Computed values

1. orthorhombic Zr₂ScN₃ (Immm): r²SCAN with the coupling to phonons r2SCAN Sommerfeld coefficient 5.38 mJ/(mol K²)